When Ba2Sr6MnTi7O24 (Cmm2) is calculated with r2SCAN+U, the Vzz at the Ba nucleus is 1.68 ×10²¹ V/m², the η of the EFG at Ba is 0.60, the Ba quadrupolar coupling constant CQ (absolute value) is 9.59 MHz, the highest zero-field quadrupole resonance frequency of the Ba nuclei is 5.08 MHz, the Vzz at the Mn nucleus is -0.22 ×10²¹ V/m² and the η of the EFG at Mn is 0.71.
We ran r²SCAN on perovskite RbPdF3 and found that its Pugh's ratio B/G is 2.48, its longitudinal wave speed cL is 4.71 km s⁻¹, its transverse acoustic velocity is 2.41 km s⁻¹, its vm is 2.70 km s⁻¹, its Debye temperature (ΘD) is 320 K and its minimum lattice thermal conductivity κ_min is 0.84 W/mK.